Simulation summary

Ag4Au5In [P4/mmm] by DFT-r2SCAN => Ag 4d PDOS per atom integrated over occupied states 9.9, mean energy of the filled silver 4d states measured from the Fermi level -4.66 eV, Au 5d PDOS per atom integrated over occupied states 9.8, mean energy of the filled gold 5d states measured from the Fermi level -4.45 eV, In 5s PDOS per atom integrated over occupied states 1.3, mean energy of the filled indium 5s states measured from the Fermi level -5.95 eV
Au5Ca2Si3 [Cmc21, orthorhombic] by DFT-r2SCAN => Au 5d PDOS per atom integrated over occupied states 9.7, mean energy of the filled gold 5d states measured from the Fermi level -5.13 eV, Si 3p PDOS per atom integrated over occupied states 3.4, mean energy of the filled silicon 3p states measured from the Fermi level -3.47 eV
Ba2In(OH)7 [C2/c] by DFT-r2SCAN => O 2p PDOS per atom integrated over occupied states 5.2, barycentre of the filled part of the O 2p band referenced to the valence band edge Ev -1.84 eV, H 1s PDOS per atom integrated over occupied states 0.3, barycentre of the filled part of the H 1s band referenced to the valence band edge Ev -4.64 eV
DySe2Tl [R-3m, rhombohedral] by r2SCAN+rVV10 => Tl 6s PDOS per atom integrated over occupied states 1.9, barycentre of the filled part of the Tl 6s band referenced to the valence band edge Ev -5.00 eV, Tl 6p PDOS per atom integrated over occupied states 0.9, Dy 5d PDOS per atom integrated over occupied states 1.8, Se 4p PDOS per atom integrated over occupied states 4.6, barycentre of the filled part of the Se 4p band referenced to the valence band edge Ev -2.73 eV
BaHg2Rb2Se4 [C2/m, monoclinic] by r2SCAN+rVV10 => Rb 4p PDOS per atom integrated over occupied states 6.0, barycentre of the filled part of the Rb 4p band referenced to the valence band edge Ev -10.68 eV, Ba 5p PDOS per atom integrated over occupied states 6.0, barycentre of the filled part of the Ba 5p band referenced to the valence band edge Ev -12.17 eV, Hg 5d PDOS per atom integrated over occupied states 10, barycentre of the filled part of the Hg 5d band referenced to the valence band edge Ev -6.49 eV
Zr2PdZn16 [R3m] by DFT-r2SCAN => Zr 4d PDOS per atom integrated over occupied states 3.8, mean energy of the filled zirconium 4d states measured from the Fermi level -1.83 eV, Pd 4d PDOS per atom integrated over occupied states 9.5, mean energy of the filled palladium 4d states measured from the Fermi level -3.28 eV, Zn 3d PDOS per atom integrated over occupied states 10, mean energy of the filled zinc 3d states measured from the Fermi level -7.83 eV
K2Mg(H2P2O7)2·2H2O [P-1, triclinic] by DFT-r2SCAN => O 2p PDOS per atom integrated over occupied states 5.1, barycentre of the filled part of the O 2p band referenced to the valence band edge Ev -2.71 eV
Pd5Sc [P-62m, hexagonal] by DFT-r2SCAN => Sc 3d PDOS per atom integrated over occupied states 1.6, mean energy of the filled scandium 3d states measured from the Fermi level -2.66 eV, Pd 4d PDOS per atom integrated over occupied states 9.4, mean energy of the filled palladium 4d states measured from the Fermi level -2.64 eV
Bi3SnO7 [C2221] by DFT-r2SCAN => Sn 5p PDOS per atom integrated over occupied states 0.9, barycentre of the filled part of the Sn 5p band referenced to the valence band edge Ev -4.39 eV, O 2p PDOS per atom integrated over occupied states 5.0, barycentre of the filled part of the O 2p band referenced to the valence band edge Ev -2.93 eV
La2RuSn4 [Amm2, orthorhombic] by DFT-r2SCAN => Sn 5s PDOS per atom integrated over occupied states 1.4, mean energy of the filled tin 5s states measured from the Fermi level -7.35 eV, Sn 5p PDOS per atom integrated over occupied states 2.6, mean energy of the filled tin 5p states measured from the Fermi level -2.39 eV
Br4InK [Pnna, orthorhombic] by r2SCAN+rVV10 => K 3p PDOS per atom integrated over occupied states 6.0, barycentre of the filled part of the K 3p band referenced to the valence band edge Ev -11.66 eV, In 5s PDOS per atom integrated over occupied states 0.9, barycentre of the filled part of the In 5s band referenced to the valence band edge Ev -5.46 eV, In 5p PDOS per atom integrated over occupied states 1.4, Br 4p PDOS per atom integrated over occupied states 5.4
O4SbTa [Pnna, orthorhombic] by DFT-r2SCAN => O 2p PDOS per atom integrated over occupied states 4.9, barycentre of the filled part of the O 2p band referenced to the valence band edge Ev -3.00 eV